DFT results

DFT-r2SCAN gives V2C (space group Pbcn) a superconducting critical temperature T_c at μ* = 0.10 of 0.18 K and a superconducting critical temperature T_c at μ* = 0.16 of 0.00 K.

DFT-r2SCAN predicts that L21 Cu2ZrIn has a superconducting critical temperature T_c at μ* = 0.10 of 0.10 K and a superconducting critical temperature T_c at μ* = 0.16 of 0.00 K.

DFT-r2SCAN gives NiAs-type PtSn a superconducting critical temperature T_c at μ* = 0.10 of 0.26 K and a superconducting critical temperature T_c at μ* = 0.16 of 0.00 K.

DFT-r2SCAN gives La3Ir2B2N3 (space group I4/mmm) a superconducting critical temperature T_c at μ* = 0.10 of 1.6 K and a superconducting critical temperature T_c at μ* = 0.16 of 0.36 K.

DFT-r2SCAN gives cubic Ti3AuC (space group Pm-3m) a superconducting critical temperature T_c at μ* = 0.10 of 0.00 K and a superconducting critical temperature T_c at μ* = 0.16 of 0.00 K.

DFT-r2SCAN predicts that hexagonal LaRu3B2 (space group P6/mmm) has a superconducting critical temperature T_c at μ* = 0.10 of 4.7 K and a superconducting critical temperature T_c at μ* = 0.16 of 2.4 K.

DFT-r2SCAN predicts that tetragonal Nb3Te2 (space group I4/mmm) has a superconducting critical temperature T_c at μ* = 0.10 of 2.0 K and a superconducting critical temperature T_c at μ* = 0.16 of 0.59 K.